Calculated properties

Within DFT-r2SCAN, Sc3CoAl3Si2 [P-62m] is found to have a partial DOS of Sc 3d states at E$_{F}$ per eV and Sc atom of 0.47, a partial DOS of Co 3d states at E$_{F}$ per eV and Co atom of 0.51, a partial DOS of Al 3p states at E$_{F}$ per eV and Al atom of 0.14 and a partial DOS of Si 3p states at E$_{F}$ per eV and Si atom of 0.073.

Within DFT-r2SCAN, Au4SiSb [P-1] is found to have a partial DOS of Au 5d states at E$_{F}$ per eV and Au atom of 0.081, a partial DOS of Si 3p states at E$_{F}$ per eV and Si atom of 0.29, a partial DOS of Sb 5s states at E$_{F}$ per eV and Sb atom of 0.010 and a partial DOS of Sb 5p states at E$_{F}$ per eV and Sb atom of 0.58.

CaMg$_{9}$Au$_{3}$ [C2/m, monoclinic] was studied in DFT-r2SCAN, where its partial DOS of Ca 3d states at E$_{F}$ per eV and Ca atom equals 0.97 and its partial DOS of Au 5d states at E$_{F}$ per eV and Au atom equals 0.070.

Within DFT-r2SCAN, Nb2Rh9Ga [P4/mmm] is found to have a partial DOS of Nb 4d states at E$_{F}$ per eV and Nb atom of 0.44, a partial DOS of Rh 4d states at E$_{F}$ per eV and Rh atom of 0.61, a partial DOS of Ga 4s states at E$_{F}$ per eV and Ga atom of 0.084 and a partial DOS of Ga 4p states at E$_{F}$ per eV and Ga atom of 0.15.